| Crystal | Space group | Theory | Result |
|---|---|---|---|
| chalcopyrite BeGeP2 | - | HSE06+D3 | total spin moment 0.00 μB per formula unit |
| HgBi16Sr7O48 | P-31m, trigonal | HSE | total magnetic moment per formula unit 0.00 μB |
| BeZn3Hg4Se8 | P-4, tetragonal | r²SCAN+rVV10 | total magnetic moment 0.00 μB per formula unit |
| MnWF6 | R-3 | GGA-PBEsol | total magnetic moment per formula unit 3.00 μB |